Calculated properties

At the r2SCAN level, the (10-10) facet of Yb-Ni-Al compound YbNiAl (space group P-62m, No. 189) (22.8 Å slab) shows a workfunction of 2.9 eV.

According to r2SCAN+U+rVV10, nickelous bromide (space group R-3m, No. 166) has a net magnetization of 0.0 μB/atom.

At the r2SCAN level, BiTi2TaO8 (bismuth titanium tantalum oxide) (space group C2/m, No. 12) shows a hole eff. mass (11° from c) of 0.37 m_0, an effective mass of holes at 11° to the bc-plane normal of 0.77 m_0 and a m*h,b of 4.5 m_0.

At the r2SCAN+rVV10 level, the tetragonal HfO2(100)/orthorhombic Rh2S3(010) interface shows a work of separation of 0.71 J m⁻², a shortest interfacial contact distance of 2.57 Å and an interface dipole (ID) of -0.06 eV.

At the SOGGA level, the Ta-Co-Al compound Ta2Co3Al (space group Cmmm, No. 65) (remark: doubtful: it includes the strain energy of another functional's geometry) shows a ΔEf of -0.3 eV atom⁻¹.

According to LDA, GaAlSe3 (gallium aluminum selenide) (space group Cmc2_1, No. 36) has a ΔEf of -0.7 eV atom⁻¹.

According to r2SCAN, Tl2Cr2AsS6 (space group C2/m, No. 12) has a valence-band separation Ev1 − Ev2 within the VBM spin channel of 0.00 eV.

At the r2SCAN+U level, LiTlCuF6 (lithium thallium copper fluoride) (space group C2/c, No. 15) shows a NN Cu–F separation of 1.89 Å, a NN Li–F separation of 1.96 Å and a NN Tl–F separation of 2.15 Å.

According to r2SCAN+rVV10, the Ca(001)/Sc-terminated ScB2(0001) (aluminium diboride structure) interface has a work of separation of 1.43 J m⁻², a metal–substrate work of adhesion Wa (not exceeding 2σ_metal) of 1.10 J m⁻² and a contact angle (CA) of 0 degrees.

According to r2SCAN, the V-W-Sn compound V3W3Sn2 (space group R32, No. 155) has an unscreened Drude ħω_p of 3.02 eV, a lowest plasmon energy of 20.72 eV, a solar-weighted absorptance of an optically thick sample of 40 %, a visible light transmittance of a 10 nm film of 15 %, a spectral width of the indefinite-permittivity range of 0.00 eV and an average imaginary part of the interband relative permittivity (800–2500 nm) of 40.

According to r2SCAN+rVV10 with HSE06 band edges, Cu vacancy in YCuTe2 (space group P3m1) has an acceptor level (0/−1) above Ev of 0.02 eV and an acceptor level (0/−1) below Ec of 1.10 eV.

At the HSE06 level, thortveitite-type cadmium pyrovanadate shows a calculated band-gap energy of 4.0 eV.

According to r2SCAN+rVV10, with independent particles, KTi4Se8 (potassium titanium selenide) (space group R-3m, No. 166) has a thin-film extinction coefficient (k) at λ = 365 nm of 0.88 and a refractive index n of the film at 365 nm of 2.93.

According to HSE06, Al_Be in B3 beryllium telluride has a transition level (+1/−1) above Ev of 2.50 eV and a transition level (+1/−1) below Ec of 0.20 eV.

At the DD-RSH-CAM level, Be7SiN6 (space group Pmm2, No. 25) shows an offset of the lowest direct gap above the band gap calculated with DD-RSH-CAM of 0.04 eV.

At the r2SCAN + SOC level, CB electrons in zinc-blende aluminium nitride shows a 900 K Seebeck coefficient when doped to 1e+18 carriers per cubic centimeter of -607 uV/K, a 900 K Seebeck coefficient when doped to 1e+19 carriers per cubic centimeter of -410 uV/K, a 900 K Seebeck coefficient when doped to 1e+20 carriers per cubic centimeter of -219 uV/K and a 900 K Seebeck coefficient when doped to 1e+21 carriers per cubic centimeter of -72 uV/K.

According to HSE06, AgScW2O8 (silver scandium tungsten oxide) (space group P1, No. 1) has a calculated minimum direct energy gap of 3.61 eV, a calculated Eg (with SOC) of 3.35 eV and a calculated minimum vertical band gap in the presence of SOC of 3.51 eV.

At the r2SCAN+D3(BJ)-ATM level, Bi2TeO6 (space group Ccce, No. 68) shows a volume of 14 Å3/atom.

According to PBEsol, with HSE06's band energies, Al5As3Se3 (space group Pmm2, No. 25) has a relative contribution of acoustic phonons to the resistivity for conduction electrons, to the nearest 5 per cent of 10 %, an electron momentum scattering time of 41 fs, a mobility of electrons along the most favourable axis, calculated with full matrix elements of 210 cm²/Vs, an n-type Seebeck coefficient magnitude predicted by that model for 10¹⁸ carriers/cm³ of 390 uV/K, an electron density-of-states effective mass (HSE06) of 0.56 m_0 and a relative contribution of acoustic modes to the resistivity of holes, to the nearest 5% of 5 %.

According to r2SCAN, Pt8Te (platinum telluride) (space group I4/mmm, No. 139) has an absorptive part of the interband relative permittivity at 3 eV of 14 and an absorptive part of the interband relative permittivity at 5 eV of 6.0.

According to HSE06 + SOC, holes in Zr2NiRuBi2 (space group I-42d) has a maximum power factor divided by relaxation time at room temperature of 13 ×10¹⁰ W/(m K² s), a maximum power factor divided by relaxation time at 600 K of 38 ×10¹⁰ W/(m K² s) and a maximum power factor divided by relaxation time at 900 K of 60 ×10¹⁰ W/(m K² s).

According to r2SCAN, In2AlNP2 (space group I-4m2) has a frequency of the lowest Γ-point optical mode (negative values denote imaginary frequencies) of 94.64 cm^-1, an orientation-averaged phonon thermal conductivity at room temperature of 25.84 W/mK, a lattice thermal conductivity perpendicular to the c axis at room temperature of 29.33 W/mK and a κl,avg (300 K, no isotope scattering) of 25.90 W/mK.

According to r2SCAN, Ga8Ta7VF48 (space group P1) has a net magnetization of 0.0 μB/atom.

At the HSE06 level, a random substitutional alloy of Mo0.943W0.057Se2 (space group R3m, No. 160) shows a calculated band-gap energy of 1.4 eV.